NpPuI6 [C2/c] by r2SCAN+rVV10 -> cohesive energy per atom 3.56 eV/atom, calculated density 5.73 g/cm³, E_form (SOC) -1.337 eV/atom
Ba2Pd6CuGe [C2/m] by r²SCAN -> Pd–Ge nearest-neighbor distance 2.46 Å, Pd–Cu nearest-neighbor distance 2.56 Å, Ba–Pd nearest-neighbor distance 3.19 Å